We ran r2SCAN meta-GGA on β-NbO(PO₄) (P2₁/c) and found that its average Bader volume per Nb atom is 8.9 Å3, its average Bader volume per P atom is 2.8 Å3 and its average Bader volume per O atom is 16.4 Å3. When Sr₃Mg₂Zn₇ (R3̄m) is calculated with r2SCAN meta-GGA, the average Bader volume per Sr atom is 20.2 Å3, the average Bader volume per Mg atom is 8.5 Å3 and the average Bader volume per Zn atom is 26.1 Å3. When CaZrPt2 (P4/mmm) is calculated with r2SCAN meta-GGA, the average Bader volume per Ca atom is 13.6 Å3, the average Bader volume per Zr atom is 12.6 Å3 and the average Bader volume per Pt atom is 27.6 Å3. When Y₂RhPt (P4/mmm) is calculated with r2SCAN meta-GGA, the average Bader volume per Y atom is 14.4 Å3, the average Bader volume per Rh atom is 25.8 Å3 and the average Bader volume per Pt atom is 27.4 Å3. When Mg₂Ir₂PdZn₅ (P4/mbm) is calculated with r2SCAN meta-GGA, the average Bader volume per Mg atom is 6.1 Å3, the average Bader volume per Ir atom is 25.6 Å3, the average Bader volume per Pd atom is 19.8 Å3 and the average Bader volume per Zn atom is 14.7 Å3. We ran r2SCAN+U on NbV₂O₆ (P1) and found that its average Bader volume per Nb atom is 10.0 Å3, its average Bader volume per V atom is 7.5 Å3 and its average Bader volume per O atom is 13.0 Å3. When Mg₆RhPd₂ (P3̄m1) is calculated with r2SCAN meta-GGA, the average Bader volume per Mg atom is 6.8 Å3, the average Bader volume per Rh atom is 30.3 Å3 and the average Bader volume per Pd atom is 41.5 Å3. When Na₆ZnBr₈ (Fm3̄m) is calculated with r2SCAN+rVV10, the average Bader volume per Na atom is 9.4 Å3, the average Bader volume per Zn atom is 11.9 Å3 and the average Bader volume per Br atom is 40.4 Å3. When Cu₃Ag (P1̄) is calculated with r2SCAN meta-GGA, the average Bader volume per Cu atom is 12.0 Å3 and the average Bader volume per Ag atom is 15.7 Å3. When BaSrMgSbAs (Cmc2₁) is calculated with r2SCAN+rVV10, the average Bader volume per Ba atom is 29.9 Å3, the average Bader volume per Sr atom is 22.9 Å3, the average Bader volume per Mg atom is 8.2 Å3, the average Bader volume per Sb atom is 52.6 Å3 and the average Bader volume per As atom is 52.3 Å3. We ran r2SCAN meta-GGA on Y₃AlO (Cmcm) and found that its average Bader volume per Y atom is 19.1 Å3, its average Bader volume per Al atom is 37.0 Å3 and its average Bader volume per O atom is 13.8 Å3. When RbK₂CdH₅ (I4/mcm) is calculated with r2SCAN meta-GGA, the average Bader volume per Rb atom is 29.3 Å3, the average Bader volume per K atom is 22.5 Å3, the average Bader volume per Cd atom is 25.0 Å3 and the average Bader volume per H atom is 15.1 Å3.